dimolybdenum trioxide (Mo2O3) [P4/mbm, #127] by DFT (r2SCAN) → calculated density 5.95 g/cm^3, cohesive energy per atom 5.72 eV atom⁻¹, electronic density of states at the Fermi level N(EF) 0.159 per eV per atom
LaCoRuO6 [P312] by r2SCAN+U → calculated density 5.81 g/cm^3
AgCu3Sn3 [I4mm, #107] by DFT (PBEsol) → calculated density 8.638 g/cm^3, mean distance to the closest neighbouring atom 2.710 angstrom, mean distance between the Sn site and its first-shell neighbors 3.053 angstrom
Nb3Ir3Ge2Si [P-62m, #189] by DFT (PBEsol) → calculated density 12.58 g/cm^3, mean distance to the closest neighbouring atom 2.530 angstrom, unit-cell parameter a 6.438 angstrom, c 3.783 angstrom, average Ir-site bond length (12 nearest neighbors) 2.762 angstrom